Computed values

Formula & Space group & Case & Theory & Remark & Result \\
\hline
rhombohedral PdCrO$_{2}$ & R$\bar{3}$m & neutral O vacancy (VO), O-rich chemical potentials & r2SCAN+U & - & formation energy of the unrelaxed defect 5.04 eV; net magnetic moment change Δμ 0.0 μB \\
CuAu-ordered GaAlN2 & P-4m2 & neutral N vacancy, N-rich & r²SCAN & - & formation energy of the unrelaxed defect 5.35 eV; net magnetic moment change Δμ 1 μB \\
orthorhombic perovskite bismuth indate & Pna2$_{1}$ & neutral In vacancy (VIn), In-rich chemical potentials & r²SCAN & - & formation energy of the unrelaxed defect 9.54 eV \\
BaAuSn3 & I4mm & neutral Sn vacancy, site 4b at 0 0.5 0.25, Sn-rich & r²SCAN & - & formation energy of the unrelaxed defect 0.98 eV \\
scheelite-type lanthanum arsenate & - & neutral La vacancy (VLa), La-rich chemical potentials & r²SCAN & - & formation energy of the unrelaxed defect 16.86 eV; net magnetic moment change Δμ 1 μB \\
Ni3PdSi4 & P21/m & neutral Ni vacancy, site 2e at 0.51 0.25 0.9, Ni-rich & r²SCAN & - & formation energy of the unrelaxed defect 2.11 eV; net magnetic moment change Δμ 0.0 μB \\
orthorhombic aluminum molybdate & - & neutral O vacancy (VO), Wyckoff 8d, x = 0.1, y = 0.41, z = 0.17, oxygen-rich growth & r²SCAN & - & formation energy of the unrelaxed defect 5.67 eV; net magnetic moment change Δμ 0.0 μB \\
BaZnTe2O7 & No. 40 & V_Te[0] center, site 4b at 0.25 0.43 0.25, Te-rich & r²SCAN & - & formation energy of the unrelaxed defect 9.03 eV; net magnetic moment change Δμ 2 μB \\
hexagonal GdPtP & P$\bar{6}$m2 & neutral Pt vacancy (VPt), Pt-rich chemical potentials & r²SCAN & - & formation energy of the unrelaxed defect 1.92 eV; net magnetic moment change Δμ -0.1 μB \\
orthorhombic YBiO$_{3}$ & Pnma & neutral Y vacancy (VY), Y-rich chemical potentials & r²SCAN & - & formation energy of the unrelaxed defect 15.02 eV; net magnetic moment change Δμ 1 μB \\
perovskite YRuO$_{3}$ & - & neutral Ru vacancy (VRu), Ru-rich chemical potentials & r²SCAN & - & formation energy of the unrelaxed defect 2.60 eV \\
cubic bismuth(III) carbonate & I2$_{1}$3 & neutral Bi vacancy (VBi), Bi-rich chemical potentials & r²SCAN & - & formation energy of the unrelaxed defect 9.33 eV; net magnetic moment change Δμ 1 μB \\
monoclinic C$_{20}$H$_{12}$CuN$_{2}$O$_{4}$ & C2/c & neutral H vacancy (VH), 8f position, fractional coordinates 0.16, 0.19, 0.4, hydrogen-rich environment & r2SCAN+rVV10 & - & formation energy of the unrelaxed defect 2.63 eV; net magnetic moment change Δμ -1 μB \\
MAB phase Mn2AlB2 & Cmmm & neutral B vacancy, B-rich & r²SCAN & - & formation energy of the unrelaxed defect 1.92 eV; net magnetic moment change Δμ 0.0 μB \\
trigonal Fr$_{3}$Bi$_{2}$Cl$_{9}$ & P$\bar{3}$m1 & neutral Bi vacancy (VBi), Bi-rich chemical potentials & r2SCAN+rVV10 & ends as Cl on Bi's site beside a vacancy of Cl & formation energy of the unrelaxed defect 7.51 eV; net magnetic moment change Δμ 1 μB \\
rhombohedral GST124 & R3m & neutral Te vacancy (VTe), under Te-rich growth conditions, 3a site at x = 0, y = 0, z = 0.11 & r2SCAN+rVV10 & - & formation energy of the unrelaxed defect 1.68 eV; net magnetic moment change Δμ 0.0 μB \\
AuAl5Te8 & P-42m & neutral Al vacancy, site 1b at 0.5 0.5 0.5, Al-rich & r2SCAN+rVV10 & - & formation energy of the unrelaxed defect 2.33 eV \\
hexagonal YRu$_{2}$ & P6$_{3}$/mmc & neutral Y vacancy (VY), Y-rich chemical potentials & r²SCAN & - & formation energy of the unrelaxed defect 4.19 eV \\
τ-Ni$_{20}$AlB$_{14}$ & - & neutral Ni vacancy (VNi), 48h site at (0, 0.17, 0.17), Ni-rich conditions & r²SCAN & - & formation energy of the unrelaxed defect 1.54 eV; net magnetic moment change Δμ 0.0 μB \\
WMoO6 & Amm2 & neutral O vacancy, site 4e at 0.5 0.24 0.34, O-rich & r²SCAN & - & formation energy of the unrelaxed defect 5.34 eV; net magnetic moment change Δμ 0.0 μB \\
Zr5GaSn3 & P63/mcm & neutral Ga vacancy, Ga-rich & r²SCAN & - & formation energy of the unrelaxed defect 1.76 eV; net magnetic moment change Δμ 0.0 μB \\
zinc-blende ZnO & - & neutral Zn vacancy (VZn), Zn-rich chemical potentials & r²SCAN & - & formation energy of the unrelaxed defect 6.65 eV; net magnetic moment change Δμ 1.8 μB \\
L21 Ni$_{2}$ZnGe & - & neutral Ge vacancy (VGe), Ge-rich chemical potentials & r²SCAN & ends as Ni on Ge's site beside a vacancy of Ni & formation energy of the unrelaxed defect 1.70 eV; net magnetic moment change Δμ 0.0 μB \\
orthorhombic copper(I) sulfate & Fddd & neutral Cu vacancy (VCu), Cu-rich chemical potentials & r2SCAN+rVV10 & - & formation energy of the unrelaxed defect 0.10 eV; net magnetic moment change Δμ 1 μB \\